DFT results

VTe3 in Cmcm
functional: r2SCAN+rVV10
theoretical energy gap: 0.0 eV